Simulation summary

FeMn2S4 (C2/m) | SevenNet-l3i5 (machine-learned potential) | unit cell volume (Z = 2) 184.4 Å³ | volume per atom 13.17 Å³
rhombohedral rubidium hexafluorobromate (RbBrF6) (R-3m, rhombohedral) | HSE06 | conventional cell volume (hexagonal axes, 24 atoms) 421.7 Å³